r2SCAN predicts that cubic CN₃Ti₄ (Pm3̄m) has a Drude plasma frequency of 6.5 eV, a square root of the mean-square Fermi velocity of 0.66 ×10⁶ m/s, a density of states at the Fermi level for both spins of 0.36 per eV per atom, an Eliashberg coupling constant λ of 0.58, an electron-phonon coupling parameter for transport of 0.79 and a phonon energy at 50% of the integrated transport EPC strength λtr of 31 meV.
r2SCAN gives fluorite-type AuGa₂ a Drude plasma frequency of 7.7 eV, a square root of the mean-square Fermi velocity of 1.22 ×10⁶ m/s, an ω_log of 8.8 meV, an α²F(ω)/ω-weighted RMS phonon energy of 13 meV, a λ⟨ω²⟩ of 96 meV² and a phonon energy at 50% of the integrated e-ph coupling strength λ of 9.1 meV.
r2SCAN predicts that tetragonal Al₄Ta₂Zr (I4/mmm) has a plasma frequency along the a axis of 2.1 eV and an ωp (E ∥ c) of 2.3 eV.
r2SCAN predicts that Ti8CN7 (Fm-3m) has a Drude plasma frequency of 6.0 eV, a square root of the mean-square Fermi velocity of 0.59 ×10⁶ m/s, a density of states at the Fermi level for both spins of 0.38 per eV per atom, an Eliashberg coupling constant λ of 0.63, an electron-phonon coupling parameter for transport of 0.80 and a phonon energy at 50% of the integrated transport EPC strength λtr of 31 meV.
r2SCAN gives trigonal C₂NZr₃ (P3̄m1) a Drude plasma frequency of 5.2 eV, a square root of the mean-square Fermi velocity of 0.88 ×10⁶ m/s, an ω_log of 41 meV, an α²F(ω)/ω-weighted RMS phonon energy of 50 meV, a λ⟨ω²⟩ of 790 meV² and a phonon energy at 50% of the integrated e-ph coupling strength λ of 50 meV.
r2SCAN predicts that rhombohedral AgPd₃Sr₂ (R3̄m) has a Drude plasma frequency of 4.0 eV, a square root of the mean-square Fermi velocity of 0.58 ×10⁶ m/s, an ω_log of 11 meV, an α²F(ω)/ω-weighted RMS phonon energy of 12 meV, a λ⟨ω²⟩ of 24 meV² and a phonon energy at 50% of the integrated e-ph coupling strength λ of 11 meV.
r2SCAN predicts that YCoC2 (Amm2) has a Drude plasma frequency of 2.1 eV, a square root of the mean-square Fermi velocity of 0.25 ×10⁶ m/s, a density of states at the Fermi level for both spins of 0.33 per eV per atom, an Eliashberg coupling constant λ of 0.26, an electron-phonon coupling parameter for transport of 0.27 and a phonon energy at 50% of the integrated transport EPC strength λtr of 31 meV.
PBEsol with spin–orbit coupling predicts that tetragonal B₂CPt₂Y (I4/mmm) has a Drude plasma frequency of 4.8 eV, a square root of the mean-square Fermi velocity of 0.49 ×10⁶ m/s, a density of states at the Fermi level for both spins of 0.46 per eV per atom, an Eliashberg coupling constant λ of 1.28, an electron-phonon coupling parameter for transport of 1.21 and a phonon energy at 50% of the integrated transport EPC strength λtr of 13 meV.
r2SCAN gives Hf2Ag (I4/mmm) a Drude plasma frequency of 3.7 eV, a square root of the mean-square Fermi velocity of 0.53 ×10⁶ m/s, a density of states at the Fermi level for both spins of 0.37 per eV per atom, an Eliashberg coupling constant λ of 0.20, an electron-phonon coupling parameter for transport of 0.20 and a phonon energy at 50% of the integrated transport EPC strength λtr of 11 meV.
r2SCAN gives La2Ni2Zn (Immm) a Drude plasma frequency of 3.4 eV, a square root of the mean-square Fermi velocity of 0.33 ×10⁶ m/s, a density of states at the Fermi level for both spins of 0.82 per eV per atom, an Eliashberg coupling constant λ of 0.77, an electron-phonon coupling parameter for transport of 0.79 and a phonon energy at 50% of the integrated transport EPC strength λtr of 9.2 meV.
r2SCAN gives tetragonal Ru₂Si₂Y (I4/mmm) a Drude plasma frequency of 4.7 eV, a square root of the mean-square Fermi velocity of 0.58 ×10⁶ m/s, an ω_log of 21 meV, an α²F(ω)/ω-weighted RMS phonon energy of 27 meV, a λ⟨ω²⟩ of 210 meV² and a phonon energy at 50% of the integrated e-ph coupling strength λ of 18 meV.
PBEsol with spin–orbit coupling gives delafossite CoO₂Pt a Drude plasma frequency of 4.4 eV, a square root of the mean-square Fermi velocity of 0.89 ×10⁶ m/s, an ω_log of 17 meV, an α²F(ω)/ω-weighted RMS phonon energy of 22 meV, a λ⟨ω²⟩ of 27 meV² and a phonon energy at 50% of the integrated e-ph coupling strength λ of 16 meV.
r2SCAN gives monoclinic Ag₂Pd (C2/m) a Drude plasma frequency of 6.7 eV, a square root of the mean-square Fermi velocity of 1.00 ×10⁶ m/s, an ω_log of 14 meV, an α²F(ω)/ω-weighted RMS phonon energy of 16 meV, a λ⟨ω²⟩ of 21 meV² and a phonon energy at 50% of the integrated e-ph coupling strength λ of 15 meV.
r2SCAN gives orthorhombic TaW (Imma) a Drude plasma frequency of 6.6 eV, a square root of the mean-square Fermi velocity of 0.66 ×10⁶ m/s, an ω_log of 16 meV, an α²F(ω)/ω-weighted RMS phonon energy of 18 meV, a λ⟨ω²⟩ of 120 meV² and a phonon energy at 50% of the integrated e-ph coupling strength λ of 18 meV.
r2SCAN predicts that tetragonal AuBaGeZn₂ (I4mm) has a Drude plasma frequency of 4.9 eV, a square root of the mean-square Fermi velocity of 0.78 ×10⁶ m/s, a density of states at the Fermi level for both spins of 0.33 per eV per atom, an Eliashberg coupling constant λ of 0.47, an electron-phonon coupling parameter for transport of 0.47 and a phonon energy at 50% of the integrated transport EPC strength λtr of 8.5 meV.
r2SCAN predicts that hexagonal Au₅K (P6/mmm) has a Drude plasma frequency of 5.6 eV, a square root of the mean-square Fermi velocity of 1.07 ×10⁶ m/s, an ω_log of 7.2 meV, an α²F(ω)/ω-weighted RMS phonon energy of 8.4 meV, a λ⟨ω²⟩ of 22 meV² and a phonon energy at 50% of the integrated e-ph coupling strength λ of 6.8 meV.